| compound | symmetry | case | theory | calculated band gap [eV] |
|---|---|---|---|---|
| ordered Ta$_{0.5}$Nb$_{0.5}$SbO$_{5}$ | Amm2 | - | r²SCAN | 3.78 |
| ordered RbI$_{0.8}$Br$_{0.2}$ | Immm | - | HSE | 4.91 |
| ordered W$_{0.5}$Mo$_{0.5}$Ru | P4/mmm | - | WC | 0.00 |
| (100)-oriented ordered Hg$_{0.2}$Zn$_{0.8}$S$_{0.6}$Se$_{0.4}$ surface | Imm2 | 5.9 Å thin film | HISS | 2.97 |
| Na3PaPu2N6 | C2/m | - | HSE | 1.37 |
| Mg2(BO3)F | Pnma | - | HSE | 6.54 |
| ordered Ba$_{0.75}$Sr$_{0.25}$Sn$_{3}$ | Pmm2 | - | r²SCAN | 0.00 |
| AuGeF$_{6}$ | P-1 | - | HSE | 3.18 |
| Ir$_{3}$Fe$_{3}$Si$_{2}$ | R3m | - | r²SCAN | 0.00 |
| ordered CdSiAs$_{0.5}$P$_{1.5}$ | C2 | - | r²SCAN | 1.53 |
| MgTlCsBr$_{4}$ | P2$_{1}$/m | - | HSE | 4.46 |
| HfZrTi2N4 | P2/m | - | HSE | 0.00 |